Calculated properties

1. Ba2TlTaO6 in Fm-3m: LAK unit cell volume 617.4 Å³, number of formula units Z 4
2. Rh3Te4 in C2/m: DFT (PBEsol) unit cell volume (Z = 2) 299.9 Å³
3. Mg2Ta2Mo3Si2N10 in R3m: r2SCAN meta-GGA cell volume (hexagonal axes, Z = 3) 586.0 Å³, volume per atom 10.28 Å³
4. AgGa$_2$PSe$_2$ in I$\bar{4}$m2: r2SCAN meta-GGA cell volume V 279.1 Å³, number of formula units Z 2, volume per atom 23.26 Å³
5. CuAu-ordered In$_{0.5}$Ga$_{0.5}$P in P$\bar{4}$m2: PBEsol+D3(BJ) cell volume V 89.08 Å³, number of atoms in the cell 4
6. AlB$_3$N$_2$As$_2$ in Pmm2: rev-vdW-DF2 cell volume (Z = 1) 109.7 Å³
7. ordered Cs$_{0.5}$Rb$_{0.5}$GdTe$_2$ in P$\bar{6}$m2: r2SCAN+rVV10 unit cell volume (8 atoms) 307.3 Å³
8. Bi$_4$Ti$_3$O$_{12}$ in Cc: r2SCAN+U unit cell volume (Z = 4) 979.6 Å³
9. Zn$_2$SnS$_2$Se in P3m1: HSEsol unit cell volume (6 atoms) 148.1 Å³
10. MgNb$_3$Ir$_4$ in P4/mmm: r2SCAN meta-GGA unit-cell volume (Z = 1) 125.4 Å³, volume per atom 15.68 Å³
11. YAg5Se4 in Immm: r2SCAN meta-GGA volume of the conventional unit cell 474.0 Å³, number of formula units Z 2, volume per atom 23.70 Å³
12. cation-ordered wurtzite Zn$_3$WN$_4$: r2SCAN+rVV10 unit-cell volume 193.8 Å³, number of formula units Z 2
13. Cs$_2$Cu$_2$Sb$_2$Se$_5$ in P$\bar{1}$: r2SCAN+rVV10 unit cell volume (Z = 2) 663.7 Å³, volume per atom 30.17 Å³
14. ordered Sn$_{0.5}$Si$_{0.5}$O$_2$ in F$\bar{4}$3m: SevenNet-l3i5+D3(BJ) (machine-learned potential) unit-cell volume (24 atoms) 542.6 Å³
15. NaMgPd$_2$ in P4/mmm: DFT (PBE) unit-cell volume 70.72 Å³, number of formula units Z 1
16. GeHPO$_3$·H$_2$O in P1: r2SCAN meta-GGA conventional cell volume (Z = 1) 106.1 Å³, volume per atom 11.79 Å³
17. Li$_3$Al$_2$GaO$_6$ in C2/m: DFT (PBE) unit cell volume 208.0 Å³, number of formula units Z 2, volume per atom 8.667 Å³
18. Ga$_4$SnSb$_2$Se in I$\bar{4}$2m: vdW-DF-C09 unit cell volume 455.1 Å³, number of atoms in the cell 16
19. Y$_2$Fe$_{15}$Al$_2$ in R$\bar{3}$m: r2SCAN meta-GGA unit cell volume (hexagonal axes) 798.0 Å³, number of formula units Z 3, volume per atom 14.00 Å³
20. Hf$_5$Ru$_4$Zn in P4/mmm: DFT (PBEsol) volume of the unit cell 166.7 Å³, number of formula units Z 1
21. RbTlCu2I4 in I222: DFT (PBEsol) conventional cell volume (16 atoms) 583.5 Å³
22. SnPb$_3$Se$_2$Te$_2$ in Fmm2: DFT (PBEsol) unit cell volume 990.9 Å³, number of atoms in the cell 32, volume per atom 30.96 Å³
23. ZrMoS$_4$ in Pmmn: rVV10 cell volume 245.0 Å³, number of atoms in the cell 12
24. Ba2Ag3Se2Te2 in I4/mmm: DFT (PBEsol) cell volume (Z = 2) 518.8 Å³
25. Na$_2$MgZnAs$_2$ in P$\bar{4}$m2: optB88-vdW unit-cell volume 133.2 Å³, number of formula units Z 1
26. ordered Ba$_{0.5}$Ca$_{0.5}$SnO$_3$ in P4/mmm: MACE-MPA-0 (machine-learned potential) volume of the unit cell 140.4 Å³, number of atoms in the cell 10
27. Sc$_5$ZrRu$_6$ in Immm: DFT (PBEsol) volume of the unit cell 384.6 Å³, number of atoms in the cell 24
28. NbRu$_2$Pt in P4/mmm: HSE06 hybrid DFT volume of the unit cell 58.12 Å³, number of formula units Z 1
29. ordered Cd$_{0.2}$Zn$_{0.8}$Te in P3m1: r2SCAN meta-GGA unit-cell volume (20 atoms) 597.3 Å³
30. La$_2$FeAlO$_6$ in P4/mmm: DFT (PBE) volume of the unit cell (Z = 1) 112.9 Å³
31. LaTiAs$_2$ in P$\bar{3}$m1: r2SCAN+rVV10 volume of the conventional unit cell (4 atoms) 93.36 Å³
32. MgZnFe$_2$F$_{10}$ in C2: SevenNet-0 (machine-learned potential) (remark: not the ground state) volume of the unit cell 363.2 Å³, number of formula units Z 2